DFT results

When monoclinic zirconium cobalt copper phosphide (Zr₄CoCuP₂) (space group Pm) is calculated with r2SCAN meta-GGA, the average volume of zirconium atoms by Bader partitioning is 14.8 Å^3, the average volume of cobalt atoms by Bader partitioning is 17.8 Å^3, the average volume of copper atoms by Bader partitioning is 17.7 Å^3 and the average volume of phosphorus atoms by Bader partitioning is 20.3 Å^3.
We ran r2SCAN meta-GGA on Ta8B11 (space group Imm2) and found that its average volume of tantalum atoms by Bader partitioning is 12.3 Å^3 and its average volume of boron atoms by Bader partitioning is 8.9 Å^3.
We ran r2SCAN meta-GGA on cubic francium protactinium oxide (FrPaO₃) (space group Pm3̄m) and found that its average volume of francium atoms by Bader partitioning is 30.2 Å^3, its average volume of protactinium atoms by Bader partitioning is 15.9 Å^3 and its average volume of oxygen atoms by Bader partitioning is 14.2 Å^3.
We ran r2SCAN meta-GGA on monoclinic hafnium nitride (Hf₅N₂) (space group C2/c) and found that its average volume of hafnium atoms by Bader partitioning is 18.4 Å^3 and its average volume of nitrogen atoms by Bader partitioning is 11.7 Å^3.
We ran r2SCAN+U on triclinic Cu1 Mn2 O24 P6 V3 (space group P1) and found that its average volume of copper atoms by Bader partitioning is 8.6 Å^3, its average volume of manganese atoms by Bader partitioning is 11.4 Å^3, its average volume of vanadium atoms by Bader partitioning is 6.8 Å^3, its average volume of phosphorus atoms by Bader partitioning is 2.8 Å^3 and its average volume of oxygen atoms by Bader partitioning is 15.1 Å^3.
We ran r2SCAN+rVV10 on monoclinic mercury iridium bromide (HgIrBr₆) (space group C2/m) and found that its average volume of mercury atoms by Bader partitioning is 22.1 Å^3, its average volume of iridium atoms by Bader partitioning is 15.7 Å^3 and its average volume of bromine atoms by Bader partitioning is 31.8 Å^3.
When monoclinic francium iron chloride (FrFe₂Cl₆) (space group C2) is calculated with r2SCAN+U+rVV10, the average volume of francium atoms by Bader partitioning is 43.9 Å^3, the average volume of iron atoms by Bader partitioning is 12.5 Å^3 and the average volume of chlorine atoms by Bader partitioning is 33.8 Å^3.
We ran r2SCAN meta-GGA on monoclinic Ca₃Au₄In₇ intermetallic (space group C2/m) and found that its average volume of calcium atoms by Bader partitioning is 15.0 Å^3, its average volume of gold atoms by Bader partitioning is 29.7 Å^3 and its average volume of indium atoms by Bader partitioning is 23.9 Å^3.
We ran r2SCAN meta-GGA on TiCo3Zn2 (space group Cmmm) and found that its average volume of titanium atoms by Bader partitioning is 9.2 Å^3, its average volume of cobalt atoms by Bader partitioning is 13.3 Å^3 and its average volume of zinc atoms by Bader partitioning is 11.9 Å^3.
When tetragonal Pt₂AuZn₅ intermetallic (space group I4/mmm) is calculated with r2SCAN meta-GGA, the average volume of platinum atoms by Bader partitioning is 19.4 Å^3, the average volume of gold atoms by Bader partitioning is 20.4 Å^3 and the average volume of zinc atoms by Bader partitioning is 11.6 Å^3.
We ran r2SCAN meta-GGA on monoclinic Sc₂Pt₂Zn₃ intermetallic (space group C2/m) and found that its average volume of scandium atoms by Bader partitioning is 11.2 Å^3, its average volume of platinum atoms by Bader partitioning is 25.0 Å^3 and its average volume of zinc atoms by Bader partitioning is 15.3 Å^3.
We ran r2SCAN+U on delafossite CoPdO2 (space group R-3m) and found that its average volume of cobalt atoms by Bader partitioning is 7.0 Å^3, its average volume of palladium atoms by Bader partitioning is 15.7 Å^3 and its average volume of oxygen atoms by Bader partitioning is 9.2 Å^3.
We ran r2SCAN+U on monoclinic NiV₂O₆·4H₂O (space group C2/c) and found that its average volume of nickel atoms by Bader partitioning is 8.9 Å^3, its average volume of vanadium atoms by Bader partitioning is 7.2 Å^3, its average volume of oxygen atoms by Bader partitioning is 16.2 Å^3 and its average volume of hydrogen atoms by Bader partitioning is 1.9 Å^3.
When monoclinic sodium neptunium titanium sulfide (Na₃NpTi₂S₆) (space group C2/m) is calculated with r2SCAN meta-GGA, the average volume of sodium atoms by Bader partitioning is 9.1 Å^3, the average volume of neptunium atoms by Bader partitioning is 19.7 Å^3, the average volume of titanium atoms by Bader partitioning is 10.2 Å^3 and the average volume of sulfur atoms by Bader partitioning is 29.2 Å^3.
When triclinic sodium palladium oxide (Na₂Pd₃O₇) (space group P1̄) is calculated with r2SCAN meta-GGA, the average volume of sodium atoms by Bader partitioning is 8.9 Å^3, the average volume of palladium atoms by Bader partitioning is 11.3 Å^3 and the average volume of oxygen atoms by Bader partitioning is 14.4 Å^3.
When triclinic F5 Fe4 O3 (space group P1̄) is calculated with r2SCAN+U, the average volume of iron atoms by Bader partitioning is 8.2 Å^3, the average volume of oxygen atoms by Bader partitioning is 13.5 Å^3 and the average volume of fluorine atoms by Bader partitioning is 12.4 Å^3.